| Compound | Symmetry | Method | dE_g/dP [meV/GPa] | Calculated volume deformation potential of the band gap aV [eV] | Calculated hydrostatic deformation potential of the lowest direct gap (dE/d ln V) [eV] | K [GPa] |
|---|---|---|---|---|---|---|
| BaCu2ZrS4 | I222 | r2SCAN meta-GGA | -120 | 3.88 | 2.25 | 32.5 |